Computed values

Ca₃PN (No. 62) / r2SCAN / total magnetic moment 0.00 μB/formula unit
Na₄NbO₄ (No. 121) / r2SCAN / total magnetic moment 0.00 μB/formula unit
Sr₂RhTaO₆ (No. 87) / r2SCAN / total magnetic moment 0.00 μB/formula unit
ScAg₈As (No. 63) / r2SCAN / total magnetic moment 0.00 μB/formula unit